Formula & Symmetry & Theory & Remark & Result \\
\hline
K6OSe2 & P-3m1 & MACE-MPA-0 (machine-learned potential) & - & cell volume V 265.0 Å³; number of formula units Z 1 \\
ScF$_3$ & P6$_3$/mmc & PET-MAD-S 1.6 (machine-learned potential) & - & unit cell volume 78.90 Å³; number of atoms in the cell 8; volume per atom 9.863 Å³ \\
MnFeRh$_2$ & Fm-3m & DFT-PBEsol & doubtful & volume of the conventional unit cell 212.5 Å³; number of formula units Z 4; volume per atom 13.28 Å³ \\
Au2ZnSiTe4 & I-4 & LC-ωPBE & - & cell volume V 446.5 Å³; number of formula units Z 2; volume per atom 27.91 Å³ \\
Ta$_3$TiV$_6$W$_2$ & R3m & hybrid DFT (HSE06) & - & unit cell volume (hexagonal axes, Z = 3) 549.2 Å³ \\
HfTiGe2C4 & P3m1 & PET-MAD-S 1.6+D3(BJ) (machine-learned potential) & - & volume of the conventional unit cell 105.4 Å³; number of formula units Z 1 \\
Nb3AlN & Cmcm & DFT (r2SCAN) & - & cell volume V 293.6 Å³; number of atoms in the cell 20 \\
Cu$_3$AsSe$_3$S & R3m & hybrid DFT (HSE06) & - & cell volume (hexagonal axes) 498.2 Å³; number of formula units Z 3 \\
CoCuAg8 & Cmmm & DFT (r2SCAN) & not the ground state & unit cell volume (Z = 2) 324.5 Å³ \\
Nb4IrCu3 & P4/mmm & RPBE & - & unit cell volume 125.5 Å³; number of atoms in the cell 8; volume per atom 15.69 Å³ \\
CoPSe & P2$_1$3 & vdW-DF2 & - & unit-cell volume 198.3 Å³; number of formula units Z 4 \\
Pd$_6$Ge$_2$Si & P-62m & DFT (r2SCAN) & - & volume of the unit cell 132.2 Å³; number of formula units Z 1 \\
Ni6MnO7 & R-3 & r2SCAN+U & - & unit-cell volume (hexagonal axes, 42 atoms) 394.0 Å³; volume per atom 9.380 Å³ \\
Li$_4$RhH$_5$ & I4/m & DFT (r2SCAN) & - & unit cell volume 158.4 Å³; number of formula units Z 2 \\
SrAsF & Cmcm & r2SCAN+D3(BJ) & - & volume of the conventional unit cell (Z = 4) 244.0 Å³ \\
Ba12Ni7 & R-3m & DFT (r2SCAN) & - & unit cell volume (hexagonal axes) 2466 Å³; number of atoms in the cell 57 \\
Ni$_6$Cu$_2$Zn & Fmmm & DFT-PBEsol & - & unit cell volume (Z = 4) 388.4 Å³; volume per atom 10.79 Å³ \\
SrZn2P2 & I4/mmm & SOGGA11 & - & unit cell volume (Z = 2) 212.9 Å³ \\
SrTiNiAs2 & I-4m2 & DFT (r2SCAN) & - & unit cell volume (Z = 2) 203.4 Å³; volume per atom 20.34 Å³ \\
Cu$_{25}$As$_2$Se$_{10}$ & P1 & DFT-PBEsol & - & volume of the conventional unit cell 581.6 Å³; number of atoms in the cell 37 \\
GeSb$_2$S$_2$Te$_2$ & R3m & rev-vdW-DF2 & - & conventional cell volume (hexagonal axes, Z = 3) 566.9 Å³; volume per atom 26.99 Å³ \\
BaSrO2 & P4/mmm & PET-OMAD-S (machine-learned potential) & - & volume of the unit cell 76.11 Å³; number of formula units Z 1 \\
Pb$_3$CdSSe$_3$ & Imm2 & r2SCAN+rVV10 & - & unit-cell volume (Z = 2) 430.1 Å³ \\
CaFe$_2$Al$_2$C & P4/mmm & DFT (r2SCAN) & - & cell volume (6 atoms) 87.18 Å³ \\